Computed values

Q: What does rev-vdW-DF2 give for hexagonal In2SbCl (P-6m2)?
A: The unit cell volume is 312.5 Å³, the number of atoms in the cell is 8 and the volume per atom is 39.06 Å³.

Q: What does r2SCAN meta-GGA give for tetragonal W2GaSi3 (P4mm)?
A: The unit cell volume (6 atoms) is 83.14 Å³.

Q: What does rev-vdW-DF2 give for tetragonal LaNi2As2 (I4/mmm)?
A: The unit cell volume (10 atoms) is 172.4 Å³.

Q: What does DFT (PBEsol) give for rhombohedral TaNb3Mo3Al (R3)?
A: The volume of the unit cell (hexagonal axes) is 394.7 Å³ and the number of atoms in the cell is 24.